Calculated properties

Calculations on a S monovacancy in Ag2Ga2TeS3 in C2, #5 (4c site (0.25, 0.71, 0.7), most favorable growth conditions for this defect) with r2SCAN with HSE06 band edges (remark: further charges may be stable) yield an energy of formation for net charge +2 with the electron chemical potential at the VBM of 0.14 eV, an energy of formation for net charge 0 with the electron chemical potential at the VBM of 1.45 eV, an energy of formation for net charge -1 with the electron chemical potential at the VBM of 2.94 eV and an energy of formation for net charge -2 with the electron chemical potential at the VBM of 4.84 eV.

Calculations on Cs2TlRuI6 in R-3, #148 with r2SCAN+rVV10 yield a magnitude of the I quadrupole coupling constant of 855 MHz and a highest ν_NQR(I) of 256 MHz.

Calculations on Nb7S8 in P3m1, #156 with DFT (r2SCAN) yield an atomic volume of 17 Å3/atom.

With r2SCAN+D3(BJ), we obtain for Hf2SiPTe2 in P-4m2, #115 a ΔHf of -0.9 eV/atom.

Calculations on Ni3Ir in Imm2, #44 with DFT (r2SCAN) yield a Ni 3d partial density of states at the Fermi level per eV per Ni atom of 1.33 and an Ir 5d partial density of states at the Fermi level per eV per Ir atom of 1.01.

With DFT (r2SCAN), we obtain for RbLi2AcBiSb in C2/m a harmonic mean of the directional hole effective masses of 0.279 m_0, a Voigt–Reuss–Hill shear modulus of 19.47 GPa, an isotropic Young's modulus in the Voigt–Reuss–Hill (VRH) scheme of 46.08 GPa, a mixing energy relative to RbLi2AcBi2 and RbLi2AcSb2 in the P-3m1 structure of 0.746 meV/atom, a ν (Hill average) of 0.183 and a longitudinal sound velocity vl (polycrystalline) of 3.019 km/s.

Calculations on BaRh2In2 in C2/m, #12 with DFT (r2SCAN) yield a C44 of 37.3 GPa, a C55 of 28.7 GPa, a C66 of 21.9 GPa, a C15 of -9.8 GPa, a C25 of -5.2 GPa and a C35 of -15.3 GPa.

With DFT (r2SCAN), we obtain for La6ZnGe2S14 in P3, #143 an average Bader volume of La of 20.7 Å3, an average Bader volume of Zn of 11.7 Å3, an average Bader volume of Ge of 12.1 Å3 and an average Bader volume of S of 27.4 Å3.

With DFT (r2SCAN), we obtain for Sr2Ca2SbBiO in I4mm, #107 (+2% [001] uniaxial strain) a lattice parameter along the a axis of 4.795 Å, a cell length c of 17.43 Å, a mass per unit volume of 4.992 g/cm³, a nearest-neighbor distance averaged over all atoms of 2.805 Å, a minimum distance from Sb to its nearest neighbors of 3.313 Å and a maximum first-shell Sb–neighbour separation r_max of 3.462 Å.

Calculations on Sc4CO(101) surface in Imma, #74 with DFT (r2SCAN) yield a surface energy γ of 1.4 J/m^2.

With r2SCAN+SOC, we obtain for Cs2AgAuCl6 in I4/mmm, #139 a VB spin splitting of 0.00 meV, a valence-band spin-splitting coefficient α of 0.00 eV Å, a conduction-band spin splitting of 0.00 meV and a CB spin-splitting coefficient α of 0.00 eV Å.

Calculations on Zn4Se3S in R3m with DFT (r2SCAN) yield a specific isochoric heat capacity cv at T = 298 K of 0.353 J g⁻¹ K⁻¹.

With r2SCAN+U+rVV10, we obtain for Tl2HgMnCl6 in C2/m a ΔHf of -1.2 eV/atom.

Calculations on CaCuMnSe3 in P21/m, #11 with DFT (r2SCAN) yield a ΔHf of -1.1 eV/atom.

With DFT (r2SCAN), we obtain for Ba2Fe4CP3 in Amm2, #38 a theoretical band gap Eg of 0.0 eV.

With DFT (r2SCAN), we obtain for Zr6CuC4 in Cmcm, #63 an atomic volume of 15 Å3/atom.